First-principles data

At the DFT-LDA level, TiC (space group P63/mmc, no. 194) shows a unit cell volume (4 atoms) of 46.02 Å³ and a volume per atom of 11.51 Å³.
At the DFT-LDA level, H2As2ZrO6 (space group P-3m1, no. 164) shows a unit cell volume (Z = 1) of 141.1 Å³.
At the r2SCAN meta-GGA level, Al3CuNiCoZr3 (space group P-6, no. 174) shows a unit cell volume (Z = 1) of 143.9 Å³ and a volume per atom of 15.99 Å³.
According to PET-MAD-S 1.6+D3(BJ) (machine-learned potential), RbLaF4 (space group R-3m) has a unit cell volume (hexagonal axes, Z = 3) of 336.9 Å³ and a volume per atom of 18.72 Å³.